DFT results

DFT (r2SCAN) predicts that B2 RhAl in Pm-3m has a vibrational entropy at 50 K of 2.0 J/(mol K), a vibrational entropy at 100 K of 11.2 J/(mol K), a vibrational entropy at 200 K of 32.6 J/(mol K), a vibrational entropy at 298 K of 49.4 J/(mol K), a vibrational entropy at 600 K of 82.0 J/(mol K) and a vibrational entropy at 1000 K of 107.0 J/(mol K). r2SCAN+U predicts that cubic Mn₇CdO₁₂ has a vibrational entropy at 50 K of 30 J/(mol K), a vibrational entropy at 100 K of 102 J/(mol K), a vibrational entropy at 200 K of 264 J/(mol K), a vibrational entropy at 298 K of 406 J/(mol K), a vibrational entropy at 600 K of 712 J/(mol K) and a vibrational entropy at 1000 K of 956 J/(mol K). r2SCAN+rVV10 gives HgZnTe2 in Pna21 a vibrational entropy at 50 K of 43.6 J/(mol K), a vibrational entropy at 100 K of 89.6 J/(mol K), a vibrational entropy at 200 K of 150.8 J/(mol K), a vibrational entropy at 298 K of 189.2 J/(mol K), a vibrational entropy at 600 K of 258.0 J/(mol K) and a vibrational entropy at 1000 K of 308.4 J/(mol K). DFT (r2SCAN) gives Ca2Zn2P3 in C2/m a vibrational entropy at 50 K of 15.4 J/(mol K), a vibrational entropy at 100 K of 60.2 J/(mol K), a vibrational entropy at 200 K of 145.6 J/(mol K), a vibrational entropy at 298 K of 206.5 J/(mol K), a vibrational entropy at 600 K of 323.4 J/(mol K) and a vibrational entropy at 1000 K of 410.9 J/(mol K). DFT (r2SCAN) gives triclinic W₂ScCuO₈ in P-1 a vibrational entropy at 50 K of 34 J/(mol K), a vibrational entropy at 100 K of 82 J/(mol K), a vibrational entropy at 200 K of 178 J/(mol K), a vibrational entropy at 298 K of 258 J/(mol K), a vibrational entropy at 600 K of 434 J/(mol K) and a vibrational entropy at 1000 K of 580 J/(mol K). r2SCAN+U predicts that monoclinic CoMg₅O₆ in C2/m has a vibrational entropy at 50 K of 2 J/(mol K), a vibrational entropy at 100 K of 20 J/(mol K), a vibrational entropy at 200 K of 96 J/(mol K), a vibrational entropy at 298 K of 175 J/(mol K), a vibrational entropy at 600 K of 354 J/(mol K) and a vibrational entropy at 1000 K of 499 J/(mol K). r2SCAN+U predicts that monoclinic BaCrP₂O₈ in C2/m has a vibrational entropy at 50 K of 18 J/(mol K), a vibrational entropy at 100 K of 56 J/(mol K), a vibrational entropy at 200 K of 138 J/(mol K), a vibrational entropy at 298 K of 208 J/(mol K), a vibrational entropy at 600 K of 371 J/(mol K) and a vibrational entropy at 1000 K of 510 J/(mol K). DFT (r2SCAN) predicts that Cu2Si2As3P in C2 has a vibrational entropy at 50 K of 25.6 J/(mol K), a vibrational entropy at 100 K of 76.0 J/(mol K), a vibrational entropy at 200 K of 168.0 J/(mol K), a vibrational entropy at 298 K of 235.2 J/(mol K), a vibrational entropy at 600 K of 366.4 J/(mol K) and a vibrational entropy at 1000 K of 466.4 J/(mol K). r2SCAN+rVV10 gives monoclinic HgCu₂SiTe₃Se in Cm a vibrational entropy at 50 K of 61.6 J/(mol K), a vibrational entropy at 100 K of 140.8 J/(mol K), a vibrational entropy at 200 K of 253.6 J/(mol K), a vibrational entropy at 298 K of 327.2 J/(mol K), a vibrational entropy at 600 K of 463.2 J/(mol K) and a vibrational entropy at 1000 K of 564.0 J/(mol K). DFT (r2SCAN) gives tetragonal AlMnCu₂Se₄ in I-4 a vibrational entropy at 50 K of 39.2 J/(mol K), a vibrational entropy at 100 K of 105.6 J/(mol K), a vibrational entropy at 200 K of 211.2 J/(mol K), a vibrational entropy at 298 K of 284.0 J/(mol K), a vibrational entropy at 600 K of 418.4 J/(mol K) and a vibrational entropy at 1000 K of 519.2 J/(mol K). DFT (r2SCAN) gives monoclinic Bi₇O₅F₁₁ in C2 a vibrational entropy at 50 K of 85 J/(mol K), a vibrational entropy at 100 K of 239 J/(mol K), a vibrational entropy at 200 K of 501 J/(mol K), a vibrational entropy at 298 K of 692 J/(mol K), a vibrational entropy at 600 K of 1065 J/(mol K) and a vibrational entropy at 1000 K of 1352 J/(mol K). r2SCAN+U predicts that V2(PO4)3 in P-1 has a vibrational entropy at 50 K of 15 J/(mol K), a vibrational entropy at 100 K of 58 J/(mol K), a vibrational entropy at 200 K of 160 J/(mol K), a vibrational entropy at 298 K of 255 J/(mol K), a vibrational entropy at 600 K of 479 J/(mol K) and a vibrational entropy at 1000 K of 675 J/(mol K). DFT (r2SCAN) gives monoclinic Sr₄NaSb₃O₁₂ in P2₁/c a vibrational entropy at 50 K of 32 J/(mol K), a vibrational entropy at 100 K of 122 J/(mol K), a vibrational entropy at 200 K of 302 J/(mol K), a vibrational entropy at 298 K of 450 J/(mol K), a vibrational entropy at 600 K of 756 J/(mol K) and a vibrational entropy at 1000 K of 1000 J/(mol K). DFT (r2SCAN) gives tetragonal SiO₂ in I-42d a vibrational entropy at 50 K of 3.0 J/(mol K), a vibrational entropy at 100 K of 10.2 J/(mol K), a vibrational entropy at 200 K of 26.4 J/(mol K), a vibrational entropy at 298 K of 41.7 J/(mol K), a vibrational entropy at 600 K of 79.2 J/(mol K) and a vibrational entropy at 1000 K of 113.1 J/(mol K). In the lab, SiO2 (quartz, P3121) shows a standard entropy of 41.84 J/(mol K) (298.15 K). r2SCAN+U+rVV10 gives CoO2 in C2/m a vibrational entropy at 50 K of 1.8 J/(mol K), a vibrational entropy at 100 K of 6.9 J/(mol K), a vibrational entropy at 200 K of 22.2 J/(mol K), a vibrational entropy at 298 K of 39.0 J/(mol K), a vibrational entropy at 600 K of 80.7 J/(mol K) and a vibrational entropy at 1000 K of 116.4 J/(mol K). DFT (r2SCAN) predicts that tetragonal ZnCa₂N₂ in I4/mmm has a vibrational entropy at 50 K of 5.5 J/(mol K), a vibrational entropy at 100 K of 27.5 J/(mol K), a vibrational entropy at 200 K of 75.5 J/(mol K), a vibrational entropy at 298 K of 114.0 J/(mol K), a vibrational entropy at 600 K of 192.5 J/(mol K) and a vibrational entropy at 1000 K of 254.0 J/(mol K). r2SCAN+U gives ZnNiSnO4 in Imma a vibrational entropy at 50 K of 6.3 J/(mol K), a vibrational entropy at 100 K of 28.7 J/(mol K), a vibrational entropy at 200 K of 81.9 J/(mol K), a vibrational entropy at 298 K of 130.2 J/(mol K), a vibrational entropy at 600 K of 235.9 J/(mol K) and a vibrational entropy at 1000 K of 321.3 J/(mol K). r2SCAN+U gives MoO(PO4) in Cc a vibrational entropy at 50 K of 6.3 J/(mol K), a vibrational entropy at 100 K of 25.9 J/(mol K), a vibrational entropy at 200 K of 71.4 J/(mol K), a vibrational entropy at 298 K of 112.0 J/(mol K), a vibrational entropy at 600 K of 205.1 J/(mol K) and a vibrational entropy at 1000 K of 286.3 J/(mol K). DFT (r2SCAN) gives SnO(SO4) in C2/c a vibrational entropy at 50 K of 10.5 J/(mol K), a vibrational entropy at 100 K of 35.0 J/(mol K), a vibrational entropy at 200 K of 83.3 J/(mol K), a vibrational entropy at 298 K of 123.9 J/(mol K), a vibrational entropy at 600 K of 217.0 J/(mol K) and a vibrational entropy at 1000 K of 298.2 J/(mol K). r2SCAN+rVV10 gives trigonal AlSiSe₃ in P-31m a vibrational entropy at 50 K of 14.5 J/(mol K), a vibrational entropy at 100 K of 48.0 J/(mol K), a vibrational entropy at 200 K of 107.0 J/(mol K), a vibrational entropy at 298 K of 149.5 J/(mol K), a vibrational entropy at 600 K of 231.5 J/(mol K) and a vibrational entropy at 1000 K of 294.0 J/(mol K). DFT (r2SCAN) predicts that monoclinic MoGdN₃ in C2/c has a vibrational entropy at 50 K of 10.0 J/(mol K), a vibrational entropy at 100 K of 31.0 J/(mol K), a vibrational entropy at 200 K of 72.0 J/(mol K), a vibrational entropy at 298 K of 105.5 J/(mol K), a vibrational entropy at 600 K of 178.5 J/(mol K) and a vibrational entropy at 1000 K of 238.5 J/(mol K). DFT (r2SCAN) gives AgBiZnO4 in Imma a vibrational entropy at 50 K of 23.8 J/(mol K), a vibrational entropy at 100 K of 63.0 J/(mol K), a vibrational entropy at 200 K of 132.3 J/(mol K), a vibrational entropy at 298 K of 186.9 J/(mol K), a vibrational entropy at 600 K of 297.5 J/(mol K) and a vibrational entropy at 1000 K of 384.3 J/(mol K). DFT (r2SCAN) predicts that triclinic CuHo₂Ge₄O₁₂ in P-1 has a vibrational entropy at 50 K of 28 J/(mol K), a vibrational entropy at 100 K of 103 J/(mol K), a vibrational entropy at 200 K of 253 J/(mol K), a vibrational entropy at 298 K of 378 J/(mol K), a vibrational entropy at 600 K of 656 J/(mol K) and a vibrational entropy at 1000 K of 884 J/(mol K). r2SCAN+U gives Ni3Se4O10Cl2 in C2/m a vibrational entropy at 50 K of 42 J/(mol K), a vibrational entropy at 100 K of 131 J/(mol K), a vibrational entropy at 200 K of 304 J/(mol K), a vibrational entropy at 298 K of 443 J/(mol K), a vibrational entropy at 600 K of 730 J/(mol K) and a vibrational entropy at 1000 K of 961 J/(mol K). DFT (r2SCAN) predicts that rhombohedral VCu₃Te₃Se in R3m has a vibrational entropy at 50 K of 42.4 J/(mol K), a vibrational entropy at 100 K of 113.6 J/(mol K), a vibrational entropy at 200 K of 224.0 J/(mol K), a vibrational entropy at 298 K of 297.6 J/(mol K), a vibrational entropy at 600 K of 432.8 J/(mol K) and a vibrational entropy at 1000 K of 533.6 J/(mol K). r2SCAN+U gives triclinic MnVO₅P in P-1 a vibrational entropy at 50 K of 5.6 J/(mol K), a vibrational entropy at 100 K of 26.4 J/(mol K), a vibrational entropy at 200 K of 80.0 J/(mol K), a vibrational entropy at 298 K of 128.0 J/(mol K), a vibrational entropy at 600 K of 238.4 J/(mol K) and a vibrational entropy at 1000 K of 332.8 J/(mol K). DFT (r2SCAN) predicts that tetragonal MoGa₂O₆ in P4₂/mnm has a vibrational entropy at 50 K of 9.0 J/(mol K), a vibrational entropy at 100 K of 35.1 J/(mol K), a vibrational entropy at 200 K of 99.9 J/(mol K), a vibrational entropy at 298 K of 159.3 J/(mol K), a vibrational entropy at 600 K of 292.5 J/(mol K) and a vibrational entropy at 1000 K of 401.4 J/(mol K). DFT (r2SCAN) predicts that cubic Laves phase Co₂Ta has a vibrational entropy at 50 K of 8.1 J/(mol K), a vibrational entropy at 100 K of 28.8 J/(mol K), a vibrational entropy at 200 K of 66.0 J/(mol K), a vibrational entropy at 298 K of 92.7 J/(mol K), a vibrational entropy at 600 K of 142.8 J/(mol K) and a vibrational entropy at 1000 K of 180.6 J/(mol K). DFT (r2SCAN) gives cubic V₄MgS₈ in F-43m a vibrational entropy at 50 K of 16 J/(mol K), a vibrational entropy at 100 K of 72 J/(mol K), a vibrational entropy at 200 K of 205 J/(mol K), a vibrational entropy at 298 K of 311 J/(mol K), a vibrational entropy at 600 K of 523 J/(mol K) and a vibrational entropy at 1000 K of 684 J/(mol K). r2SCAN+rVV10 predicts that orthorhombic AuLaSrTe₃ in Pnma has a vibrational entropy at 50 K of 64.8 J/(mol K), a vibrational entropy at 100 K of 141.6 J/(mol K), a vibrational entropy at 200 K of 236.4 J/(mol K), a vibrational entropy at 298 K of 294.6 J/(mol K), a vibrational entropy at 600 K of 398.4 J/(mol K) and a vibrational entropy at 1000 K of 474.6 J/(mol K). r2SCAN+rVV10 predicts that rhombohedral TiZr₃S₈ in R-3m has a vibrational entropy at 50 K of 35 J/(mol K), a vibrational entropy at 100 K of 102 J/(mol K), a vibrational entropy at 200 K of 238 J/(mol K), a vibrational entropy at 298 K of 340 J/(mol K), a vibrational entropy at 600 K of 538 J/(mol K) and a vibrational entropy at 1000 K of 688 J/(mol K). DFT (r2SCAN) predicts that monoclinic MoAgO₃F in P2₁/m has a vibrational entropy at 50 K of 19.8 J/(mol K), a vibrational entropy at 100 K of 53.4 J/(mol K), a vibrational entropy at 200 K of 111.0 J/(mol K), a vibrational entropy at 298 K of 155.4 J/(mol K), a vibrational entropy at 600 K of 246.6 J/(mol K) and a vibrational entropy at 1000 K of 319.2 J/(mol K).